compound; symmetry; functional; result
Sn3HgS4; Cmmm, orthorhombic; HSE06; "volume of the conventional unit cell (Z = 2) 376.4 Å³; volume per atom 23.52 Å³"
Pd2PtCd2S8; C2/m, monoclinic; SevenNet-l3i5 (machine-learned potential); "cell volume 537.6 Å³; number of formula units Z 2"
Ca7CuV4O12; P3m1; HSE06; "unit cell volume (24 atoms) 290.2 Å³; volume per atom 12.09 Å³"
AlRuO3; Pm-3m, cubic; revTPSS; "conventional cell volume 57.35 Å³; number of formula units Z 1"